DFT results

When phenakite-type Li2SeO4 is calculated with r2SCAN meta-GGA, the B0 is 51 GPa.
When SrCaLaBiO6 (space group Pc) is calculated with HSE06 hybrid DFT, the atomic volume is 14.8 Å³ per atom.